| crystal | symmetry | method | result |
|---|---|---|---|
| FeIrZn4 | C2/m | r2SCAN | cell volume V 160.5 Å³; number of atoms in the cell 12 |
| BiGaTiS5 | P2_1/m | r2SCAN+rVV10 | cell volume V (Z = 2) 370.1 Å³ |
| Y2Pt4MgGa | P-3m1 | OFR2 | cell volume V (8 atoms) 149.0 Å³ |
| K2PaSi3O9 | P6_3/m | r2SCAN | cell volume V 462.3 Å³; number of formula units Z 2; volume per atom 15.41 Å³ |
| lithium strontium orthophosphate | P6_1 | SCAN | cell volume V (42 atoms) 525.8 Å³; volume per atom 12.52 Å³ |
| orthoferrite YbFeO3 | Pnma | PBE0 | cell volume V 220.2 Å³; number of formula units Z 4 |
| hafnium(IV) selenide | Pa-3 | optB88-vdW | cell volume V 289.3 Å³; number of formula units Z 4; volume per atom 24.11 Å³ |
| ordered Sr2Zn0.5Cd0.5PAs | Pm | HSE06 | cell volume V 291.2 Å³; number of atoms in the cell 10 |